In2Mo3O12 (space group Pbcn) by r2SCANh => conventional cell volume 1254 Å³, number of formula units Z 4, volume per atom 18.44 Å³
KBr (space group Pm-3m) by DFT-PBE => conventional cell volume 65.24 Å³, number of atoms in the cell 2
Cd3PbTe4 (space group Pmm2) by r2SCAN+rVV10 => conventional cell volume (Z = 1) 299.8 Å³
Mg2PbS3 (space group P-3m1) by r2SCAN+SOC => conventional cell volume (6 atoms) 122.9 Å³, volume per atom 20.48 Å³
LiCu2P2 (space group I4/mmm) by rev-vdW-DF2 => conventional cell volume (Z = 2) 143.3 Å³
zinc blende cadmium(II) selenide by DFT-PBEsol => conventional cell volume 224.0 Å³, number of formula units Z 4
K2Au2SnS4 (space group P-1) by DFT-PBEsol => conventional cell volume 479.0 Å³, number of atoms in the cell 18, volume per atom 26.61 Å³
ordered AlAs0.25P0.75 (space group P-43m) by GFN1-xTB (tight binding) => conventional cell volume (8 atoms) 171.4 Å³
CsAlC2S6 (space group R-3) by SevenNet-0 (machine-learned potential) => conventional cell volume (hexagonal axes, 30 atoms) 746.5 Å³
ilmenite-type MgSnO3 (space group R-3) by hybrid DFT (HSE06) => conventional cell volume (hexagonal axes, 30 atoms) 337.5 Å³
Zr2Co2Sn (space group P4/mbm) by MACE-MPA-0 (machine-learned potential) => conventional cell volume 168.7 Å³, number of formula units Z 2
TiAl2 (space group I4/mmm) by DFT-PBE => conventional cell volume 97.70 Å³, number of atoms in the cell 6
Mg2Bi2O7 (space group C2/m) by hybrid DFT (HSE06) => conventional cell volume 324.1 Å³, number of atoms in the cell 22
α-Ga4GeO8 by DFT (r2SCAN) => conventional cell volume (26 atoms) 282.1 Å³
RuPtNiAl3 (space group P4mm) by hybrid DFT (HSE06) => conventional cell volume 78.45 Å³, number of formula units Z 1
PbSnO3 (space group P4mm) by DFT-PBE => conventional cell volume 71.49 Å³, number of formula units Z 1, volume per atom 14.30 Å³
MgNiAl5 (space group Pmmn) by DFT (r2SCAN) => conventional cell volume 225.7 Å³, number of formula units Z 2
VCd12 (space group Im-3) by DFT-PBEsol => conventional cell volume (Z = 2) 546.2 Å³, volume per atom 21.01 Å³
Mg2SnGeO6 (space group R3) by DFT (r2SCAN) => conventional cell volume (hexagonal axes) 313.8 Å³, number of formula units Z 3
LiGaF4 (space group R-3m) by PBE+D3(BJ) => conventional cell volume (hexagonal axes) 185.3 Å³, number of formula units Z 3
La2Zn5Al (space group Cmcm) by DFT (r2SCAN) => conventional cell volume (Z = 4) 671.4 Å³
TaWCSi (space group R3m) by DFT-PBEsol => conventional cell volume (hexagonal axes, Z = 3) 160.0 Å³
Nb2CN (space group P4/mmm) by DFT-PBEsol => conventional cell volume 42.96 Å³, number of atoms in the cell 4
C5H12Br3Cu2N (space group P-1) by r2SCAN+rVV10 => conventional cell volume (Z = 2) 513.4 Å³, volume per atom 11.16 Å³